First-principles data

compound; space group; system; method; result
Ba2CaLaSb2; #115; in the unit cell of Ba2CaScSb2; HSE06; lowest optical phonon at the zone centre (negative if imaginary) -92.37 cm⁻¹
ordered Cd0.75Hg0.25S0.5Se0.5; #160; -; r2SCAN; lowest optical phonon at the zone centre (negative if imaginary) 20.86 cm⁻¹
Ba2LiAuO4; P4/mmm; -; SevenNet-l3i5 (machine-learned potential); lowest optical phonon at the zone centre (negative if imaginary) 66.41 cm⁻¹
ScTiZr6Cu4; #107; -1.2% (001) biaxial strain; PBEsol; lowest optical phonon at the zone centre (negative if imaginary) 76.65 cm⁻¹
Ti6N; #65; -; PBEsol; "lowest optical phonon at the zone centre (negative if imaginary) 101.1 cm⁻¹; electron-phonon coupling constant λ 0.387; electrons' mean free path at 300 K 3.011 nm"
SrMgSi3; #119; -; PET-MAD-S 1.6 (machine-learned potential); lowest optical phonon at the zone centre (negative if imaginary) 87.01 cm⁻¹